[DFT (PBEsol)] intermetallic VNi [Cmmm, No. 65]: volume of the unit cell (Z = 4) = 92.67 Å³